First-principles data

According to r2SCAN + SOC, CoNi₂AuN (space group P4/mmm) has a magnetic hardness parameter κ of 3.13, a theoretical maximum energy product of 49 kJ/m³ and a magnetic polarization J (spin only) of 0.50 T.